DFT results

Within HSE06 + SOC, AlAs0.875P0.125/GaAs on GaAs(001) is found to have a CBO (GaAs relative to AlAs$_{0.875}$P$_{0.125}$) of -0.031 eV, a VBO (AlAs$_{0.875}$P$_{0.125}$ relative to GaAs) of -0.639 eV, a calculated E$_g$(AlAs$_{0.875}$P$_{0.125}$) of 1.974 eV and a calculated E$_g$(GaAs) of 1.304 eV. Within HSE06 + SOC, the InAlAs (68.75% In)/InAsP (75% P) heterojunction, pseudomorphic on InP(001) is found to have a CBO (InAs$_{0.25}$P$_{0.75}$ relative to In$_{0.6875}$Al$_{0.3125}$As) of -0.084 eV, a VBO (In$_{0.6875}$Al$_{0.3125}$As relative to InAs$_{0.25}$P$_{0.75}$) of 0.175 eV, a calculated E$_g$(In$_{0.6875}$Al$_{0.3125}$As) of 1.003 eV and a calculated E$_g$(InAs$_{0.25}$P$_{0.75}$) of 1.094 eV. Within HSE06 + SOC, the SiGe (46.875% Ge)/SiSn (6.25% Sn) heterojunction, pseudomorphic on Si(001) is found to have a CBO (Si$_{0.9375}$Sn$_{0.0625}$ relative to Si$_{0.53125}$Ge$_{0.46875}$) of -0.187 eV, a VBO (Si$_{0.53125}$Ge$_{0.46875}$ relative to Si$_{0.9375}$Sn$_{0.0625}$) of 0.233 eV, a calculated E$_g$(Si$_{0.53125}$Ge$_{0.46875}$) of 0.799 eV and a calculated E$_g$(Si$_{0.9375}$Sn$_{0.0625}$) of 0.846 eV. the Sr$_{0.5}$Pb$_{0.5}$TiO$_3$/KNbO$_3$ heterojunction, pseudomorphic on KNbO$_3$(001) was studied in a dielectric-dependent hybrid + SOC (remark: this method failed a lab check: barrier for electrons), where its CBO (KNbO$_3$ relative to Sr$_{0.5}$Pb$_{0.5}$TiO$_3$) equals -0.553 eV. Within a dielectric-dependent hybrid + SOC, AgNbO3/CaSnO3 on SrTiO3(001) (remark: this method failed a lab check: barrier for electrons) is found to have a CBO (CaSnO$_3$ relative to AgNbO$_3$) of 1.36 eV. Within HSE06 + SOC, AlAs/AlAs0.75P0.25 on GaAs0.875P0.125(001) is found to have a CBO (AlAs$_{0.75}$P$_{0.25}$ relative to AlAs) of -0.0706 eV, a VBO (AlAs relative to AlAs$_{0.75}$P$_{0.25}$) of 0.125 eV, a calculated E$_g$(AlAs) of 1.93 eV and a calculated E$_g$(AlAs$_{0.75}$P$_{0.25}$) of 1.98 eV. the GaSb/In$_{0.6875}$Ga$_{0.3125}$As$_{0.375}$Sb$_{0.625}$ heterojunction, pseudomorphic on GaSb(001) was studied in HSE06 + SOC, where its CBO (In$_{0.6875}$Ga$_{0.3125}$As$_{0.375}$Sb$_{0.625}$ relative to GaSb) equals -0.493 eV, its VBO (GaSb relative to In$_{0.6875}$Ga$_{0.3125}$As$_{0.375}$Sb$_{0.625}$) equals 0.057 eV, its calculated E$_g$(GaSb) equals 0.589 eV and its calculated E$_g$(In$_{0.6875}$Ga$_{0.3125}$As$_{0.375}$Sb$_{0.625}$) equals 0.153 eV. Within a dielectric-dependent hybrid + SOC, the AgTaO$_3$/LaGaO$_3$ heterojunction, pseudomorphic on AgTaO$_3$(001) (remark: this method failed a lab check: barrier for electrons) is found to have a CBO (LaGaO$_3$ relative to AgTaO$_3$) of 1.735 eV. Within HSE06 + SOC, the In$_{0.125}$Al$_{0.375}$Ga$_{0.5}$As$_{0.125}$P$_{0.875}$/AlP heterojunction, pseudomorphic on GaP(001) is found to have a CBO (AlP relative to In$_{0.125}$Al$_{0.375}$Ga$_{0.5}$As$_{0.125}$P$_{0.875}$) of -0.332 eV, a VBO (In$_{0.125}$Al$_{0.375}$Ga$_{0.5}$As$_{0.125}$P$_{0.875}$ relative to AlP) of 0.551 eV, a calculated E$_g$(In$_{0.125}$Al$_{0.375}$Ga$_{0.5}$As$_{0.125}$P$_{0.875}$) of 1.985 eV and a calculated E$_g$(AlP) of 2.204 eV. the GaPSb (50% Sb)/Al$_{0.4375}$Ga$_{0.5625}$As$_{0.625}$Sb$_{0.375}$ heterojunction, pseudomorphic on In$_{0.3125}$Ga$_{0.6875}$As(001) was studied in HSE06 + SOC, where its CBO (Al$_{0.4375}$Ga$_{0.5625}$As$_{0.625}$Sb$_{0.375}$ relative to GaP$_{0.5}$Sb$_{0.5}$) equals 0.0593 eV, its VBO (GaP$_{0.5}$Sb$_{0.5}$ relative to Al$_{0.4375}$Ga$_{0.5625}$As$_{0.625}$Sb$_{0.375}$) equals 0.0597 eV, its calculated E$_g$(GaP$_{0.5}$Sb$_{0.5}$) equals 1.28 eV and its calculated E$_g$(Al$_{0.4375}$Ga$_{0.5625}$As$_{0.625}$Sb$_{0.375}$) equals 1.40 eV. the GaN/AlGaN (62.5% Al) heterojunction, pseudomorphic on GaN(0001) was studied in HSE06 + SOC, where its CBO (Al$_{0.625}$Ga$_{0.375}$N relative to GaN) equals 0.719 eV, its calculated E$_g$(GaN) equals 3.22 eV and its calculated E$_g$(Al$_{0.625}$Ga$_{0.375}$N) equals 4.31 eV. Within HSE06 + SOC, the InGaSb (31.25% In)/In$_{0.125}$Al$_{0.875}$As$_{0.4375}$Sb$_{0.5625}$ heterojunction, pseudomorphic on In$_{0.125}$Al$_{0.875}$Sb(001) is found to have a CBO (In$_{0.125}$Al$_{0.875}$As$_{0.4375}$Sb$_{0.5625}$ relative to In$_{0.3125}$Ga$_{0.6875}$Sb) of 0.400 eV, a VBO (In$_{0.3125}$Ga$_{0.6875}$Sb relative to In$_{0.125}$Al$_{0.875}$As$_{0.4375}$Sb$_{0.5625}$) of 0.479 eV, a calculated E$_g$(In$_{0.3125}$Ga$_{0.6875}$Sb) of 0.299 eV and a calculated E$_g$(In$_{0.125}$Al$_{0.875}$As$_{0.4375}$Sb$_{0.5625}$) of 1.18 eV.